Compound; Symmetry; Method; Cell volume V (4 atoms) [Å³]; Volume per atom [Å³]
NiTaSi2; P4/mmm; DFT-PBEsol; 52.63; 13.16